At the vdW-DF3-opt2 level, Ba₂AuO₄ (#139) shows a unit cell volume (Z = 2) of 230.9 Å³ and a volume per atom of 16.49 Å³.

At the r2SCAN+rVV10 level, LaMgPb (I4/mmm) shows a cell volume (12 atoms) of 353.0 Å³.